compound & symmetry & theory & result \\
\hline
monoclinic Hf$_7$S$_9$ & Cm, monoclinic & r2SCAN+rVV10 & unit cell volume 593.6 Å³; number of atoms in the cell 32; volume per atom 18.55 Å³ \\
rhombohedral ScInO$_3$ & R3c, rhombohedral & r2SCAN+D3(BJ)-ATM & unit cell volume (hexagonal axes, Z = 6) 364.6 Å³ \\
orthorhombic Mn$_3$C$_4$ & Immm, orthorhombic & PBEsol & unit cell volume (Z = 2) 105.9 Å³; volume per atom 7.567 Å³ \\
rhombohedral In$_4$Ga$_3$N$_3$As$_4$ & R3m, rhombohedral & r²SCAN & unit cell volume (hexagonal axes) 851.7 Å³; number of formula units Z 3 \\